formula, symmetry, case, theory, remark, result, experimental value
InZn, No. 227, -, TM, doubtful, avg. Fermi velocity v_F 13.39 10⁵ m/s, -
Cu2MnGeS2Te2, No. 5, -, DFT (LDA), -, DOS near E_F (about ±0.2 eV) 0.149 states/eV per atom; spin polarization P close to the Fermi level 10.01 %; highest spin magnetic moment among all atomic sites 4.385 Bohr magnetons, -
ZnInMoO4, No. 74, -, r²SCAN+U, -, conduction-band effective mass along b 0.31 m0; electron effective mass along the c axis 0.31 m0; m_e*[100] 0.34 m0, -
Cd2YSbO6, R3, -, DFT-PBEsol, -, Debye temperature Θ_D from the average sound velocity 439.5 K, -
ferroelectric LiNbO3, R3c, -, DFT (r2SCAN), -, refractive index for light polarized perpendicular to the c axis 2.233; refractive index for polarisation parallel to the c-axis 2.175, "refractive index 2.2 (at 1500 nm, in the basal plane), refractive index 2.2 (at 550 nm, along c, 300 K)"
CaNi2Sn, No. 194, -, DFT (r2SCAN), -, principal EFG component V_zz at the Ca site -3.67 ×10²¹ V/m²; η_Q(Ca) 0.00; unsigned quadrupole coupling constant (QCC) of Ca 3.62 MHz; maximum calcium nuclear quadrupole resonance (NQR) frequency 0.775 MHz; principal EFG component V_zz at the Ni site 2.94 ×10²¹ V/m²; η_Q(Ni) 0.00, -
NaF(100)/SiO2(001) [P41212], -, -, r²SCAN+rVV10, -, minimum distance across the interface d_min 1.62 Å, -
ordered Cd0.5Zn0.5S, No. 33, interstitial sulfur, r²SCAN with HSE06 band edges, -, "no-phonon line energy for electron trapping by the defect in charge state +1 2.00 eV; lattice reorganization energy λ (e⁻ capture, initial q = +1) 0.40 eV; average vibrational quantum for electron capture by a centre of charge +1 37 meV; Huang–Rhys factor (lower bound) for electron capture in the +1 charge state 10.8; classical barrier for electron capture by multiphonon emission at a center of charge +1 1.63 eV; peak photon energy emitted if electron capture by the +1 charge state is radiative 1.61 eV", -